First-principles data

crystal  symmetry  functional  absorption cross section per particle volume (C_abs/V) for a small sphere immersed in water, 400 to 700 nm [μm²/μm³]  absorption cross section per particle volume (C_abs/V) for a small sphere immersed in water, 700 to 1350 nm [μm²/μm³]
Ca2SbSe  C2/m  r²SCAN+rVV10  19  12
Ba2AgAu  Amm2  r²SCAN  39  8.8